* anti-Ruddlesden-Popper Sr4P2O in #139: r2SCAN+rVV10 shifted to the HSE06 gap static refractive index n(0) 2.51, electronic dielectric constant 6.28, index of refraction at 589 nm 2.91, birefringence Δn at long wavelengths 0.084, refractive-index anisotropy at 589 nm 0.299, optical absorption edge at 1 μm⁻¹ (direct transitions only) 1.99 eV
* Cs2UI4Br2 in #2: r2SCAN+U shifted to the HSE06 gap static refractive index n(0) 1.88, electronic dielectric constant 3.52, index of refraction at 589 nm 1.94, birefringence Δn at long wavelengths 0.053, refractive-index anisotropy at 589 nm 0.075, optical absorption edge at 1 μm⁻¹ (direct transitions only) 2.87 eV
* Fr4Ca3Br10 in #139: r2SCAN+rVV10 shifted to the HSE06 gap static refractive index n(0) 1.74, electronic dielectric constant 3.02, index of refraction at 589 nm 1.77, birefringence Δn at long wavelengths 0.004, refractive-index anisotropy at 589 nm 0.004, Abbe coefficient 36
* RbKCdF4 in #107: r2SCAN shifted to the HSE06 gap static refractive index n(0) 1.45, electronic dielectric constant 2.09, index of refraction at 589 nm 1.45, birefringence Δn at long wavelengths 0.004, refractive-index anisotropy at 589 nm 0.004, Abbe coefficient 80
* Ba2GaAsTe5 in #62: r2SCAN+rVV10 shifted to the HSE06 gap static refractive index n(0) 2.97, electronic dielectric constant 8.82, index of refraction at 589 nm 3.70, birefringence Δn at long wavelengths 0.107, refractive-index anisotropy at 589 nm 0.599, optical absorption edge at 1 μm⁻¹ (direct transitions only) 1.82 eV
* BaYAgTe2Se in C2/m: r2SCAN+rVV10 shifted to the HSE06 gap static refractive index n(0) 2.73, electronic dielectric constant 7.43, index of refraction at 589 nm 3.09, birefringence Δn at long wavelengths 0.049, refractive-index anisotropy at 589 nm 0.123, optical absorption edge at 1 μm⁻¹ (direct transitions only) 2.13 eV
* CrSi2 in #70: r2SCAN shifted to the HSE06 gap static refractive index n(0) 4.91, electronic dielectric constant 24.1, index of refraction at 589 nm 5.12, birefringence Δn at long wavelengths 0.817, refractive-index anisotropy at 589 nm 1.139, optical absorption edge at 1 μm⁻¹ (direct transitions only) 1.10 eV; vs measured: CrSi2 (P6222): refractive index 5.462 (at 1549.8 nm, polycrystalline film), electronic permittivity 30
* RaPb4S5 in #71: r2SCAN+rVV10 shifted to the HSE06 gap static refractive index n(0) 3.19, electronic dielectric constant 10.2, index of refraction at 589 nm 3.87, birefringence Δn at long wavelengths 0.102, refractive-index anisotropy at 589 nm 0.267, optical absorption edge at 1 μm⁻¹ (direct transitions only) 1.75 eV